DFT results

According to DFT (PBEsol), HfNi4Al3 (space group P4/mmm) has an average DOS within approximately ±0.4 eV of the Fermi level of 0.531 states/eV per atom.

At the CCSD(T) embedded in RPA+ level, Zr diffusing interstitially in zinc-blende boron nitride (charge state +4) (remark: In r2SCAN a form with the displaced host atom further from the guest, or the host further rearranged, lies up to 0.6 eV below the lowest compact form; this method missed its lab check) shows a 3D migration barrier of 3.85 eV.

At the r2SCAN with HSE06 band edges level, an O atom occupying a F lattice site (O_F) in lithium hexafluoroarsenate (space group R-3) (in the growth that favours it most) shows a formation energy ΔEf with the Fermi level at the center of the bandgap of 1.90 eV.

According to r2SCAN+rVV10, orthorhombic antimony selenide (space group Pnma) has a s11(0 K) of 42.3 1/TPa, a s22(0 K) of 14.9 1/TPa, a s33(0 K) of 31.2 1/TPa, a s12(0 K) of -4.60 1/TPa, a s13(0 K) of -11.8 1/TPa and a s23(0 K) of -6.56 1/TPa.

According to r2SCAN+rVV10 and r2SCAN, ordered MgSn0.5Si0.5As2 (space group I-4) has an αe of 0.172, an electron polaron binding energy of 6.2 meV, an electron-polaron mass m_pol of 0.16 mₑ, a hole–LO-phonon Fröhlich coupling αh of 0.318, a stabilisation energy of the hole polaron of 12 meV and an average energy of the polar longitudinal-optic modes of 36 meV.

According to r2SCAN with HSE06 band edges, an Al-on-N antisite defect (Al_N) in ordered Sc0.125Al0.875N (space group Cm) (site 4b at 0.03 0.26 0.18, in the growth that favours it most) (remark: further charges may be stable) has a formation energy ΔEf with the Fermi level at the center of the bandgap of 5.22 eV.

According to DFT (r2SCAN), Y2AuN (space group Cmcm) has a single-crystal elastic constant C44 of 49.5 GPa, a single-crystal elastic constant C55 of 64.0 GPa and a single-crystal elastic constant C66 of 14.2 GPa.

At the r2SCAN+rVV10 level, Tb6FeBi2 (space group P-62m) shows a Tb 5d projected DOS at the Fermi level (states/eV per Tb atom) of 0.71, a Fe 3d projected DOS at the Fermi level (states/eV per Fe atom) of 0.38, a Bi 6s projected DOS at the Fermi level (states/eV per Bi atom) of 0.008 and a Bi 6p projected DOS at the Fermi level (states/eV per Bi atom) of 0.091.